First-principles data

PET-OMAD-S (machine-learned potential) predicts that TaP (I4₁md, tetragonal) has a lowest optical phonon frequency at Γ (imaginary shown as negative) of 134.8 1/cm, a mean coefficient of linear thermal expansion at T = 300 K of 5.919 ppm/°C, a mode-averaged Grüneisen parameter at T = 300 K of 1.525, a Cp (300 K) of 43.70 J/(mol K) and an entropy at 298.15 K of 50.14 J/(mol K).
a learned potential, harmonic, on a structure that the potential relaxed and DFT didn't gives ScGaAl2 (P4/mmm) an upper-to-lower edge frequency ratio of the lowest phonon band gap (machine-learning potential, 1 if no gap) of 1, a MLIP zero-point energy E_ZPE of 39.2 meV atom⁻¹ and a MLIP vibrational entropy S_vib at 298 K of 109.2 J/(mol K).
DFT-PBEsol predicts that Ga₂AlSb₃ (P3m1, trigonal) has a lowest optical phonon frequency at Γ (imaginary shown as negative) of 41.65 1/cm, a mean coefficient of linear thermal expansion at T = 300 K of 5.334 ppm/°C, a CTE perpendicular to c at 300 K of 5.224 ppm/°C, a linear expansion coefficient α∥c at 300 K of 5.552 ppm/°C, a mode-averaged Grüneisen parameter at T = 300 K of 0.623 and a Cp (300 K) of 141.12 J/(mol K).
self-consistent phonons (a learned potential corrected by r²SCAN, on DFT's structure as the potential relaxed it when warm) gives antifluorite Na2Se (Fm-3m) (temperature: 300) a SCPH phonon free energy at 300 K using a machine-learned potential corrected to r2SCAN of -31.9 meV atom⁻¹, a S_vib (300 K, SCPH, r2SCAN-corrected MLIP) of 109.2 J/(mol K) and a lowest temperature of dynamical stability from SCPH with an r2SCAN-corrected MLIP of 0.0 K.
PET-OMAD, quasi-harmonic to first order, at constant pressure (on a structure that the potential relaxed and DFT didn't) predicts that SrAgHg (Imm2, orthorhombic) has a heat capacity at constant pressure at 300 K by a learned potential of 75.9 J/(mol K).
PBEsol with the coupling to phonons predicts that L12 LaPd₃ (Pm3̄m, cubic) has an electronic heat capacity coefficient γel of 2.46 mJ/(mol K²). In experiments on it, the Sommerfeld coefficient is 0.28 mJ/(mol K²) (polycrystal, low-temperature specific heat).
r²SCAN+rVV10, harmonic gives Tl₂MgBr₂Cl₂ (I4/mmm, tetragonal) a r2SCAN first phonon gap ω_top/ω_bottom (no gap = 1) of 1, an E_ZPE (r2SCAN) of 20.8 meV atom⁻¹ and a S_vib(298 K, r2SCAN) of 336.0 J/(mol K).
PET-OMAD-S (machine-learned potential) gives defect chalcopyrite ZnGa₂Se₄ (I4̄, tetragonal) a mean coefficient of linear thermal expansion at T = 300 K of 10.98 ppm/°C, a mode-averaged Grüneisen parameter at T = 300 K of 0.807, a Cp (300 K) of 166.60 J/(mol K) and an entropy at 298.15 K of 254.80 J/(mol K). Experiment gives ZnGa2Se4 (phase not stated) a heat capacity of 166.6 J/(mol K) (300 K, smoothed values).
a learned potential, harmonic, at constant volume, on a structure that the potential relaxed and DFT didn't predicts that Li3Cr2O5 (P1) has a lattice specific heat Cv at 298 K (harmonic phonons, ML potential) of 180 J/(mol K).
a learned potential, harmonic, on a structure that the potential relaxed and DFT didn't predicts that RbGaH₂ (Cmcm, orthorhombic) has an upper-to-lower edge frequency ratio of the lowest phonon band gap (machine-learning potential, 1 if no gap) of 1.1, a MLIP zero-point energy E_ZPE of 98.5 meV atom⁻¹ and a MLIP vibrational entropy S_vib at 298 K of 101.6 J/(mol K).
PET-OMAD-S (machine-learned potential) predicts that SrAlSiH (P3m1, trigonal) has an entropy at 298.15 K of 91.00 J/(mol K).
PBEsol, harmonic, at constant volume predicts that RbK3S2 (P-4m2) (element: K) has a constant-volume heat capacity at 298 K (PBEsol, harmonic approximation) of 145.2 J/(mol K).
DFT-PBEsol gives Sn₃PbO₈ (Immm, orthorhombic) a mean coefficient of linear thermal expansion at T = 300 K of 3.974 ppm/°C, a mode-averaged Grüneisen parameter at T = 300 K of 0.800, a Cp (300 K) of 232.1 J/(mol K) and an entropy at 298.15 K of 241.4 J/(mol K).
PBEsol, harmonic gives Ba3La2Al2O7(O2)2 (I4/mmm) a top-to-bottom frequency ratio of the lowest-lying gap in the PBEsol phonon spectrum (1 when there is no gap) of 1.29, a harmonic ZPVE at the GGA-PBEsol level of 56.5 meV atom⁻¹ and a vibrational entropy at 298 K (PBEsol) of 427 J/(mol K).
PET-MAD, harmonic, on a structure that the potential relaxed and DFT didn't gives Ba₂MgCl₆ (P2₁/c, monoclinic) an upper-to-lower edge frequency ratio of the lowest phonon band gap (machine-learning potential, 1 if no gap) of 1.06, a MLIP zero-point energy E_ZPE of 27.0 meV atom⁻¹ and a MLIP vibrational entropy S_vib at 298 K of 342.9 J/(mol K).
PET-MAD, harmonic (on a structure that the potential relaxed and DFT didn't) predicts that BaMg₂P₂ (I4/mmm, tetragonal) (element: Ba) has an upper-to-lower edge frequency ratio of the lowest phonon band gap (machine-learning potential, 1 if no gap) of 1, a MLIP zero-point energy E_ZPE of 38.7 meV atom⁻¹, a MLIP vibrational entropy S_vib at 298 K of 153.5 J/(mol K), a lattice specific heat Cv at 298 K (harmonic phonons, ML potential) of 113.0 J/(mol K), a barium phonon band centre from a machine-learned interatomic potential of 61 1/cm and a single-axis rms vibrational amplitude of barium at 298 K with a machine learning interatomic potential of 0.139 Å.